r2SCAN gives SrZnSbF [P4/nmm] an electron occupation of the 3d subshell per zinc atom of 10, a Zn 3d-band center vs. VBM (occupied states) of -7.62 eV, an electron occupation of the 5s subshell per antimony atom of 1.8, a Sb 5s-band center vs. VBM (occupied states) of -9.36 eV, an electron occupation of the 5p subshell per antimony atom of 4.7 and a Sb 5p-band center vs. VBM (occupied states) of -2.50 eV. r²SCAN+rVV10 predicts that Tl3CmBr6 [P21/c] has an electron occupation of the 6s subshell per thallium atom of 2.0, a Tl 6s-band center vs. VBM (occupied states) of -3.48 eV, an electron occupation of the 6p subshell per thallium atom of 0.8, a number of electrons in occupied 6d states per curium atom of 1.8, a number of electrons in occupied 5f states per curium atom of 7.1 and a centre of the filled Cm 5f band with respect to the valence band maximum of -2.22 eV. r2SCAN gives Fe2Ni6Ge [C2/m] an electron occupation of the 3d subshell per iron atom of 6.6, an iron 3d band centre (filled states only, Fermi level at zero) of -3.53 eV, an electron occupation of the 3d subshell per nickel atom of 8.8, a nickel 3d band centre (filled states only, Fermi level at zero) of -2.38 eV, an electron occupation of the 4s subshell per germanium atom of 1.5 and a germanium 4s band centre (filled states only, Fermi level at zero) of -10.15 eV. r²SCAN+rVV10 gives C18H6Mn3O12 [P21/c] an electron occupation of the 2p subshell per oxygen atom of 4.7 and an O 2p-band center vs. VBM (occupied states) of -5.37 eV. r²SCAN+rVV10 predicts that ordered SnTe0.5Se0.25S0.25 [P2/m] has an electron occupation of the 5s subshell per tin atom of 1.9, a tin 5s band centre (filled states only, Fermi level at zero) of -6.62 eV, an electron occupation of the 5p subshell per tin atom of 1.8, an electron occupation of the 5s subshell per tellurium atom of 1.8, a tellurium 5s band centre (filled states only, Fermi level at zero) of -11.93 eV and an electron occupation of the 5p subshell per tellurium atom of 4.3. r²SCAN+rVV10 predicts that La2RhTe [P21/m] has an electron occupation of the 5d subshell per lanthanum atom of 2.0, a lanthanum 5d band centre (filled states only, Fermi level at zero) of -2.56 eV, an electron occupation of the 4f subshell per lanthanum atom of 0.2, a lanthanum 4f band centre (filled states only, Fermi level at zero) of -2.17 eV, an electron occupation of the 4d subshell per rhodium atom of 8.3 and a rhodium 4d band centre (filled states only, Fermi level at zero) of -2.53 eV. r²SCAN+U gives brannerite UTi2O6 an electron occupation of the 2p subshell per oxygen atom of 4.8 and an O 2p-band center vs. VBM (occupied states) of -4.36 eV. r²SCAN+rVV10 gives Rb3Pb2USe6 [C2/m] an electron occupation of the 5f subshell per uranium atom of 2.8, a U 5f-band center vs. VBM (occupied states) of -0.67 eV, an electron occupation of the 4p subshell per selenium atom of 4.7 and a Se 4p-band center vs. VBM (occupied states) of -1.60 eV.